| Crystal | Symmetry | System | Method | Calculated VBM–CBM gap [eV] |
|---|---|---|---|---|
| In2SiGeO7 | C2/m | disordered solid solution | HSE | 4.26 |
| H3Nb2Se6Ta | Cm | - | evGW0@PBEsol | 2.23 |
| AlISe | C2/m | - | HSE06+D3 | 2.82 |
| As2CoNiScZr | R3m | - | r²SCAN | 1.08 |
| GaNi2Ta | P4/mmm | in the unit cell of VNi2Ga | MS0 | 0.00 |
| AmSi2O2N2 | P1 | - | HSE | 1.51 |
| Rb2CrTe3O12 | R-3m | - | HSE | 2.31 |
| NbO4Ru | C2/m | - | r²SCAN | 0.00 |
| Sb4O7 | P-1 | - | HSE | 3.74 |
| F8Fe2Hf | I-42m | - | HSE | 4.19 |
| MgCd2Te3 | C2 | - | HSE | 1.50 |
| Cs2O4PuSr | P2/m | - | HSE | 3.06 |